Computed values

Task: estimate the r²SCAN result for YB3O6 (yttrium metaborate) [No. 176].
Answer: unit-cell volume 307.0 Å³ and number of atoms in the cell 20

Q: What does r²SCAN give for LiAl2VN4 (lithium aluminum vanadium nitride) [No. 31]?
A: The unit-cell volume (16 atoms) is 171.0 Å³.

Task: estimate the r²SCAN result for V4CAs2 [Pbam].
Answer: unit-cell volume 182.7 Å³ and number of atoms in the cell 14

Task: estimate the r²SCAN result for YScS (yttrium scandium sulfide) [No. 156].
Answer: unit-cell volume (3 atoms) 70.20 Å³

Task: estimate the GGA-PBEsol result for the Sc-Cu-Au-Al compound Sc6CuAuAl4 [No. 139].
Answer: unit-cell volume (Z = 2) 444.2 Å³

Q: What does PET-MAD-S 1.6 (machine-learned potential) give for SiC (silicon carbide) [No. 8]?
A: The unit-cell volume is 254.0 Å³ and the number of atoms in the cell is 24.

Q: What does r2SCAN+rVV10 give for Al4 Ge1 Si1 Te2 [No. 121]?
A: The unit-cell volume is 421.3 Å³ and the number of formula units Z is 2.

Task: estimate the GGA-PBEsol result for Th2AsP [P4/mmm].
Answer: unit-cell volume 89.99 Å³ and number of atoms in the cell 4

Task: estimate the MACE-MPA-0 (machine-learned potential) result for C2 Ge1 Si1 [No. 115].
Answer: unit-cell volume 45.73 Å³ and number of formula units Z 1

Q: What does r²SCAN give for LaCr2B3 (lanthanum chromium boride) [No. 164]?
A: The unit-cell volume is 170.3 Å³ and the number of formula units Z is 2.

Q: What does GGA-PBEsol give for CaFe2P2 [I4/mmm]?
A: The unit-cell volume is 138.2 Å³ and the number of formula units Z is 2.

Task: estimate the r²SCAN result for the Ta-Sn compound TaSn [No. 194].
Answer: unit-cell volume (Z = 2) 109.1 Å³

Task: estimate the PET-OMat-S (machine-learned potential) result for Ge1 Hf1 Si3 Ti1 [No. 5].
Answer: unit-cell volume 188.9 Å³ and number of formula units Z 2

Q: What does SevenNet-l3i5 (machine-learned potential) give for Al1 Ga1 N4 Sb2 [No. 6]?
A: The unit-cell volume (16 atoms) is 239.9 Å³.

Task: estimate the MEAM (force field) result for the Fe-Co-Ni compound Fe4Co4Ni5 [No. 87].
Answer: unit-cell volume 294.2 Å³ and number of atoms in the cell 26

Q: What does r²SCAN give for Zn2ScGaO5 (zinc scandium gallium oxide) [No. 194]?
A: The unit-cell volume (Z = 2) is 205.2 Å³.

Task: estimate the GGA-PBEsol result for the Sc-Zr-Bi compound ScZrBi [No. 129].
Answer: unit-cell volume 141.6 Å³ and number of formula units Z 2

Q: What does GGA-PBEsol give for CsLiNb2S6 (cesium lithium niobium sulfide) [No. 155]?
A: The unit-cell volume (hexagonal axes, 30 atoms) is 636.0 Å³.

Task: estimate the HSE result for Al1 Ga4 P3 Sb2 [No. 8].
Answer: unit-cell volume 469.9 Å³ and number of formula units Z 2

Task: estimate the r²SCAN result for As1 Ga1 In3 Sb3 [No. 6].
Answer: unit-cell volume (8 atoms) 255.5 Å³ and volume per atom 31.93 Å³

Task: estimate the PET-OMAD-S (machine-learned potential) result for As1 B1 Hf2 [No. 63].
Answer: unit-cell volume (16 atoms) 251.8 Å³ and volume per atom 15.74 Å³

Task: estimate the MACE-MPA-0 (machine-learned potential) result for Mg5 S3 Se2 [No. 8].
Answer: unit-cell volume (20 atoms) 496.4 Å³

Task: estimate the r²SCAN result for CuAu-I ordered InGaAs2 [P-4m2].
Answer: unit-cell volume 102.1 Å³, number of formula units Z 1 and volume per atom 25.54 Å³

Q: What does r²SCAN give for C8 Hf4 Mg1 Nb6 Sn4 [No. 10]?
A: The unit-cell volume is 356.3 Å³, the number of formula units Z is 1 and the volume per atom is 15.49 Å³.

Q: What does GGA-PBE give for the Fe-Zn-Ga compound FeZn11Ga2 [No. 12]?
A: The unit-cell volume (28 atoms) is 421.7 Å³ and the volume per atom is 15.06 Å³.

Q: What does LDA give for L12 Ni3Fe?
A: The unit-cell volume (Z = 1) is 41.01 Å³.

Q: What does HSE give for double perovskite Sr2LuBiO6?
A: The unit-cell volume (Z = 2) is 289.0 Å³.

Task: estimate the r²SCAN result for the U-Nb compound U2Nb [No. 139].
Answer: unit-cell volume 117.8 Å³ and number of atoms in the cell 6

Task: estimate the MACE-MPA-0 (machine-learned potential) result for Nb3V2N5 (niobium vanadium nitride) [No. 8].
Answer: unit-cell volume 203.8 Å³, number of atoms in the cell 20 and volume per atom 10.19 Å³

Task: estimate the SCAN result for orthorhombic perovskite sodium manganese trifluoride.
Answer: unit-cell volume 247.2 Å³, number of atoms in the cell 20 and volume per atom 12.36 Å³

Q: What does LDA give for Ge1 Si5 [No. 156]?
A: The unit-cell volume is 238.6 Å³ and the number of formula units Z is 2.

Task: estimate the PET-MAD-S 1.6+D3(BJ) (machine-learned potential) result for β-gallium selenide [No. 194].
Answer: unit-cell volume 195.3 Å³ and number of formula units Z 4